{"compound": "cubic ZrRhSb", "space_group": "F4̄3m", "system": "(110)-plane biaxial strain: +0.5%", "method": "hybrid DFT (HSE06)", "computed E_g [eV]": 1.50}
{"compound": "tetragonal Y₅Zr₄Co₄", "space_group": "I4/m", "method": "DFT (r2SCAN)", "mean Bader atomic volume of yttrium [Å3]": 18.6, "mean Bader atomic volume of zirconium [Å3]": 22.7, "mean Bader atomic volume of cobalt [Å3]": 26.9}
{"compound": "tetragonal InGaAs₂", "space_group": "I4̄2d", "system": "arsenic antisite on the indium site (As_In)", "method": "r²SCAN+rVV10 with HSE06 band edges", "ZPL (h⁺ capture at q = 0) [eV]": 0.55, "reorganisation energy λ for hole capture by a centre of charge 0 [eV]": 0.12, "avg. phonon energy (h⁺ capture at q = 0) [meV]": 23, "lower-bound Huang-Rhys factor for capture of a hole by the defect with charge 0": 5.3, "classical barrier ΔE_b for non-radiative hole capture in the 0 charge state [eV]": 0.38, "vertical emission energy for radiative hole capture by the 0 state [eV]": 0.43}
{"compound": "BaMgCuAs2", "space_group": "I-4m2", "system": "(100) surface, 6.3 Å film", "method": "DFT (PBEsol)", "work function φ [eV]": 3.47}
{"compound": "rhombohedral SrCaSn₆", "space_group": "R3̄m", "method": "DFT (r2SCAN)", "volume per atom [Å³/atom]": 28.7}
{"compound": "trigonal GdScCCl₂", "space_group": "P3m1", "method": "r²SCAN+rVV10 shifted to the HSE06 gap", "computed blueshift of the absorption onset from the bandgap [eV]": 0.20, "direct optical absorption onset E_onset at 10 μm⁻¹ [eV]": 1.64, "α at 589 nm (direct transitions only) [per μm]": 20, "ideal PCE at 0.5 μm absorber thickness (direct transitions only) [%]": 26.2}
{"compound": "hexagonal ErNiAl", "space_group": "P6̄2m", "system": "(101̄0) surface plane, d_slab = 6.0 Å", "method": "DFT (PBEsol)", "average nearest-neighbor distance [Å]": 2.582, "extent of the slab's atomic coordinates along the surface normal [Å]": 4.840, "minimum atomic pair distance r_min [Å]": 2.445}
{"compound": "orthorhombic ZrW₁₄Mo", "space_group": "Cmmm", "method": "DFT (r2SCAN)", "unscreened intraband plasma energy [eV]": 6.61, "smallest principal Drude plasma energy ħω_p [eV]": 6.48, "lowest plasmon energy [eV]": 15.64, "−ε′/ε″ (633 nm)": 0.02, "α_s (opaque sample) [%]": 37, "visible light transmission (VLT) through a 10 nm film [%]": 18}
{"compound": "Ag2HgGeTe2Se2", "space_group": "C2", "method": "r²SCAN+rVV10", "m_h* (21° from c*) [m_0]": 0.33, "b-axis hole effective mass [m_0]": 0.67, "effective mass of holes at 21° to the a-axis [m_0]": 1.6}
{"compound": "monoclinic Ca₂Al₂SiO₇", "space_group": "P2₁", "method": "DFT (r2SCAN)", "remark": "signs depend on the cell's orientation", "electrooptic constant r22 [pm/V]": -0.12, "electrooptic constant r61 [pm/V]": -0.05}
{"compound": "YSc2S4", "space_group": "Cmcm", "method": "DFT (r2SCAN)", "G-modulus [GPa]": 47.7, "E-modulus [GPa]": 121, "Poisson's coefficient ν": 0.27, "calculated density [g/cm3]": 3.59, "hydrostatic bulk modulus [GPa]": 88.3, "universal anisotropy index A^U": 0.29}
{"compound": "orthorhombic Mn₂Co₃Al", "space_group": "Cmmm", "method": "DFT (r2SCAN)", "volume per atom [Å³/atom]": 11.4}